First-principles data

Q: What does r2SCAN+rVV10, calibrated give for YSbBr₆ [No. 148]?
A: The δ_IS(¹²¹Sb) is -9.68 mm/s.